Calculated properties

orthorhombic RhCo₂Ni in Pmm2, -0.75% biaxial strain in the (001) plane / PBEsol / longest distance from Co to its first shell of neighbours: 2.629 Å / strain normal to the (001) plane: 0.608 %